Simulation summary

Calculations on KVCl6 (space group F-43m, cubic) with hybrid DFT (HSE06) yield a unit-cell volume (Z = 4) of 964.9 Å³. With DFT (r2SCAN), we obtain for Ca2Pt5AuAl4 (space group Cmmm) a unit-cell volume (Z = 2) of 429.4 Å³. Calculations on GaSeCl (space group P-3m1, trigonal) with HSE06+D3 yield a unit-cell volume of 153.2 Å³ and a number of atoms in the cell of 6. Calculations on Sr2Ca2Sb2O (space group I4/mmm, tetragonal) with DFT (r2SCAN) yield a unit-cell volume (Z = 2) of 388.5 Å³. With r2SCAN+rVV10, we obtain for Cr3Si-type Ti3Pt a unit-cell volume (8 atoms) of 126.4 Å³. With DFT (r2SCAN), we obtain for Co2Ni (space group Pnma) a unit-cell volume (Z = 4) of 128.2 Å³. With DFT (r2SCAN), we obtain for Sr3Ta2O8 (space group C2/c, monoclinic) a unit-cell volume of 795.6 Å³ and a number of atoms in the cell of 52. With r2SCAN+U, we obtain for KNiFeF6 (space group P312, trigonal) a unit-cell volume of 137.2 Å³ and a number of formula units Z of 1.